{"formula": "InSc₃Se₃S₃", "sg": "R3", "xc": "DFT (PBEsol)", "unit cell volume (hexagonal axes, 30 atoms) [Å³]": 672.7}
{"formula": "GdAu2Si2", "sg": "I4/mmm", "xc": "DFT (r2SCAN)", "unit cell volume [Å³]": 185.5, "number of atoms in the cell": 10}
{"formula": "CuCd2InSe4", "sg": "Cm", "xc": "PET-MAD-S 1.6 (machine-learned potential)", "unit cell volume (16 atoms) [Å³]": 426.0}
{"formula": "NaNi2CoO6", "sg": "C2/m", "xc": "r2SCAN+rVV10", "unit cell volume [Å³]": 389.6, "number of atoms in the cell": 40}